First-principles data

Measurements on unstrained SnO2 (P42/mnm) find a refractive index of 2 (at 589 nm). With HSEsol, we obtain for alpha-PbO2-type SnO2 (Pbcn) (+2.4% uniaxial strain along [001], other dimensions held) an absorption edge at α = 10 μm⁻¹ of 4.672 eV, a reflectance at 589 nm of 10.95 %, an index of refraction at 589 nm of 1.989, an extinction coefficient k at 589 nm of 0.000, an index of refraction at 193 nm of 2.203 and an extinction coefficient k at 193 nm of 0.410.
Calculations on TiPtO$_4$ (C2/m, No. 12) with HSE06+D3(BJ) yield an absorption edge at α = 10 μm⁻¹ of 3.742 eV, a reflectance at 589 nm of 19.36 %, an index of refraction at 589 nm of 2.571, an extinction coefficient k at 589 nm of 0.000, an index of refraction at 193 nm of 2.899 and an extinction coefficient k at 193 nm of 1.495.
Calculations on Mg$_2$AsN$_3$ (Cmc2$_1$, No. 36) (sheared by +2.25% between the [100] and [001] axes) with DD-r2SCANH yield an absorption edge at α = 10 μm⁻¹ of 6.002 eV, a reflectance at 589 nm of 11.35 %, an index of refraction at 589 nm of 2.016, an extinction coefficient k at 589 nm of 0.000, an index of refraction at 193 nm of 2.704 and an extinction coefficient k at 193 nm of 0.301.
With r2SCAN, we obtain for Ca$_4$HfPtO$_8$ (P2/m, No. 10) ((010) biaxial strain, ε = -1.5%) an absorption edge at α = 10 μm⁻¹ of 3.560 eV, a reflectance at 589 nm of 14.53 %, an index of refraction at 589 nm of 2.232, an extinction coefficient k at 589 nm of 0.022, an index of refraction at 193 nm of 2.103 and an extinction coefficient k at 193 nm of 0.774.
Calculations on PbBF$_5$ (Pmn2$_1$, No. 31) (at the lattice parameters of BaBF$_5$) with r2SCAN yield an absorption edge at α = 10 μm⁻¹ of 6.059 eV, a reflectance at 589 nm of 5.499 %, an index of refraction at 589 nm of 1.613, an extinction coefficient k at 589 nm of 0.000, an index of refraction at 193 nm of 2.105 and an extinction coefficient k at 193 nm of 0.760.
With HSE06+D3, we obtain for AsF$_3$ (Ama2, No. 40) an absorption edge at α = 10 μm⁻¹ of 7.258 eV, a reflectance at 589 nm of 3.660 %, an index of refraction at 589 nm of 1.473, an extinction coefficient k at 589 nm of 0.000, an index of refraction at 193 nm of 1.736 and an extinction coefficient k at 193 nm of 0.000.
Calculations on In$_2$Al$_6$Sb$_5$As$_3$ (P3m1, No. 156) ((0001) biaxial strain, ε = -0.5%) with TASK yield an absorption edge at α = 10 μm⁻¹ of 3.060 eV, a reflectance at 589 nm of 27.34 %, an index of refraction at 589 nm of 3.190, an extinction coefficient k at 589 nm of 0.075, an index of refraction at 193 nm of 1.406 and an extinction coefficient k at 193 nm of 2.645.
With r2SCAN, we obtain for GaAl2B2P5 (R3m) (on the lattice of GaAl2B2As5) an absorption edge at α = 10 μm⁻¹ of 2.666 eV, a reflectance at 589 nm of 30.75 %, an index of refraction at 589 nm of 3.486, an extinction coefficient k at 589 nm of 0.107, an index of refraction at 193 nm of 1.547 and an extinction coefficient k at 193 nm of 2.809.
Calculations on Sc$_2$CdGeO$_5$ (P3m1, No. 156) with r2SCAN+rVV10 yield an absorption edge at α = 10 μm⁻¹ of 2.523 eV, a reflectance at 589 nm of 21.06 %, an index of refraction at 589 nm of 2.696, an extinction coefficient k at 589 nm of 0.000, an index of refraction at 193 nm of 2.305 and an extinction coefficient k at 193 nm of 1.305.
Calculations on InGa4AlN6 (P3) (-0.5% uniaxial strain along [0001]) with PBEsol yield an absorption edge at α = 10 μm⁻¹ of 3.418 eV, a reflectance at 589 nm of 20.86 %, an index of refraction at 589 nm of 2.641, an extinction coefficient k at 589 nm of 0.303, an index of refraction at 193 nm of 2.592 and an extinction coefficient k at 193 nm of 1.422.
When CuGaTe2 (I-42d) is measured, the refractive index is 2.83 (at 2480 nm). With mBJ, we obtain for CuGaTe$_2$ (P$\bar{4}$m2, No. 115) an absorption edge at α = 10 μm⁻¹ of 1.544 eV, a reflectance at 589 nm of 28.83 %, an index of refraction at 589 nm of 3.115, an extinction coefficient k at 589 nm of 0.758, an index of refraction at 193 nm of 2.067 and an extinction coefficient k at 193 nm of 2.139.
Experiment gives As2SSe2 (amorphous) a refractive index of 2.7 (at 1550 nm). Calculations on As2SSe2 (C2/m) with HSE06+D3(BJ) yield an absorption edge at α = 10 μm⁻¹ of 1.397 eV, a reflectance at 589 nm of 57.05 %, an index of refraction at 589 nm of 6.091, an extinction coefficient k at 589 nm of 2.538, an index of refraction at 193 nm of 0.525 and an extinction coefficient k at 193 nm of 1.814.
Calculations on NaLi2AcP2 (P-3m1) (+1.6% uniaxial strain along [0001], other dimensions held) with HSE12 yield an absorption edge at α = 10 μm⁻¹ of 2.287 eV, a reflectance at 589 nm of 30.71 %, an index of refraction at 589 nm of 3.481, an extinction coefficient k at 589 nm of 0.131, an index of refraction at 193 nm of 2.155 and an extinction coefficient k at 193 nm of 2.642.
Calculations on MgCd$_2$HgS$_4$ (I$\bar{4}$2m, No. 121) (+0.8% [100] uniaxial strain) with HSE06 yield an absorption edge at α = 10 μm⁻¹ of 3.681 eV, a reflectance at 589 nm of 17.23 %, an index of refraction at 589 nm of 2.420, an extinction coefficient k at 589 nm of 0.005, an index of refraction at 193 nm of 2.508 and an extinction coefficient k at 193 nm of 1.090.
In the lab, TiZrO4 (Pbcn) shows a refractive index of 2.2 (film, at 500 nm). Calculations on TiZrO$_4$ (C2/m, No. 12) with PBEsol yield an absorption edge at α = 10 μm⁻¹ of 3.456 eV, a reflectance at 589 nm of 17.97 %, an index of refraction at 589 nm of 2.472, an extinction coefficient k at 589 nm of 0.000, an index of refraction at 193 nm of 2.002 and an extinction coefficient k at 193 nm of 1.155.
With PBEsol, we obtain for pyrochlore Lu$_2$Pt$_2$O$_7$ an absorption edge at α = 10 μm⁻¹ of 2.881 eV, a reflectance at 589 nm of 26.67 %, an index of refraction at 589 nm of 3.135, an extinction coefficient k at 589 nm of 0.059 and an index of refraction at 193 nm of 1.887.
Calculations on Ga4AlP2As3 (Imm2) (+1.2% biaxial strain in the (010) plane) with HSE06 yield an absorption edge at α = 10 μm⁻¹ of 2.828 eV, a reflectance at 589 nm of 29.76 %, an index of refraction at 589 nm of 3.400, an index of refraction at 193 nm of 1.877 and an extinction coefficient k at 193 nm of 2.847.
With PBEsol, we obtain for substitutional In on the Ga site (site 3 of 3) in Ga$_5$AlN$_5$As (P3, No. 143) (x_In = 20%) an absorption edge at α = 10 μm⁻¹ of 3.033 eV, a reflectance at 589 nm of 24.78 %, an index of refraction at 589 nm of 2.970, an extinction coefficient k at 589 nm of 0.184, an index of refraction at 193 nm of 2.351 and an extinction coefficient k at 193 nm of 1.886.
When unstrained SiC (4H, P63mc) is measured, the refractive index is 2.698 (at 498 nm). With SCAN0, we obtain for SiC (P3m1, No. 156) (sheared by +2.25% between the [11$\bar{2}$0] and [0001] axes) an absorption edge at α = 10 μm⁻¹ of 6.559 eV, a reflectance at 589 nm of 17.26 %, an index of refraction at 589 nm of 2.421, an extinction coefficient k at 589 nm of 0.000, an index of refraction at 193 nm of 3.229 and an extinction coefficient k at 193 nm of 0.121.
With GW (G0W0 from HSE06), we obtain for Ag$_4$C$_4$N$_4$Te$_3$S (Pm, No. 6) ((001) in-plane biaxial strain of +4.5%, no out-of-plane cell relaxation) an absorption edge at α = 10 μm⁻¹ of 3.952 eV, a reflectance at 589 nm of 11.68 %, an index of refraction at 589 nm of 2.038, an index of refraction at 193 nm of 2.269 and an extinction coefficient k at 193 nm of 1.486.
With HSE06, we obtain for Mg$_2$CuGaSe$_4$ (I$\bar{4}$, No. 82) (pressurized to 4 GPa) an absorption edge at α = 10 μm⁻¹ of 3.548 eV, a reflectance at 589 nm of 17.69 %, an index of refraction at 589 nm of 2.452, an extinction coefficient k at 589 nm of 0.000, an index of refraction at 193 nm of 2.546 and an extinction coefficient k at 193 nm of 1.278.
Calculations on HfTiGe$_2$O$_8$ (I$\bar{4}$, No. 82) ((001) biaxial strain, ε = -1.6%) with r2SCAN yield an absorption edge at α = 10 μm⁻¹ of 3.326 eV, a reflectance at 589 nm of 16.01 %, an index of refraction at 589 nm of 2.334, an extinction coefficient k at 589 nm of 0.000, an index of refraction at 193 nm of 2.358 and an extinction coefficient k at 193 nm of 1.074.
With PBEsol, we obtain for K$_2$PdSe$_2$ (Cmc2$_1$, No. 36) an absorption edge at α = 10 μm⁻¹ of 1.745 eV, an index of refraction at 589 nm of 3.414, an index of refraction at 193 nm of 1.671 and an extinction coefficient k at 193 nm of 1.154.
Calculations on Ra2LaOsO6 (Fm-3m) (+1% biaxial strain in the (001) plane) with r2SCAN yield an absorption edge at α = 10 μm⁻¹ of 3.219 eV, a reflectance at 589 nm of 17.04 %, an index of refraction at 589 nm of 2.406, an extinction coefficient k at 589 nm of 0.001, an index of refraction at 193 nm of 2.803 and an extinction coefficient k at 193 nm of 1.033.
With GAM, we obtain for Zn$_3$HgSe$_2$Te$_2$ (Amm2, No. 38) (at the lattice parameters of Cd$_3$HgSe$_2$Te$_2$) an absorption edge at α = 10 μm⁻¹ of 1.680 eV, a reflectance at 589 nm of 34.64 %, an index of refraction at 589 nm of 3.421, an extinction coefficient k at 589 nm of 1.179, an index of refraction at 193 nm of 1.491 and an extinction coefficient k at 193 nm of 2.104.
With evGW0@r2SCAN, we obtain for SrGe3Te4 (Pm) (on the lattice of BaGe3Te4) an absorption edge at α = 10 μm⁻¹ of 1.503 eV, a reflectance at 589 nm of 43.32 %, an index of refraction at 589 nm of 4.328, an extinction coefficient k at 589 nm of 1.469, an index of refraction at 193 nm of 1.118 and an extinction coefficient k at 193 nm of 2.023.
With r2SCANh, we obtain for ScGaN$_2$ (Pmc2$_1$, No. 26) an absorption edge at α = 10 μm⁻¹ of 4.636 eV, a reflectance at 589 nm of 18.66 %, an index of refraction at 589 nm of 2.521, an extinction coefficient k at 589 nm of 0.000, an index of refraction at 193 nm of 3.238 and an extinction coefficient k at 193 nm of 2.179.
With HSE06, we obtain for BaZn2As2 (P-3m1) (-1% biaxial strain in the (0001) plane) an absorption edge at α = 10 μm⁻¹ of 1.903 eV, a reflectance at 589 nm of 40.43 %, an index of refraction at 589 nm of 4.260, an extinction coefficient k at 589 nm of 0.968, an index of refraction at 193 nm of 1.372 and an extinction coefficient k at 193 nm of 2.439.
When SnSe2 (P-3m1) is measured, the refractive index is 2.88 (along c). With evGW@r2SCAN, we obtain for SnSe$_2$ (I$\bar{4}$2d, No. 122) an absorption edge at α = 10 μm⁻¹ of 3.275 eV, a reflectance at 589 nm of 20.11 %, an index of refraction at 589 nm of 2.626, an extinction coefficient k at 589 nm of 0.000, an index of refraction at 193 nm of 2.009 and an extinction coefficient k at 193 nm of 1.937.
With PBEsol, we obtain for BaCaAl$_4$O$_8$ (Pm, No. 6) ((100) biaxial strain, ε = -2.25%) an absorption edge at α = 10 μm⁻¹ of 5.482 eV, a reflectance at 589 nm of 10.00 %, an index of refraction at 589 nm of 1.925, an extinction coefficient k at 589 nm of 0.000, an index of refraction at 193 nm of 2.267 and an extinction coefficient k at 193 nm of 0.345.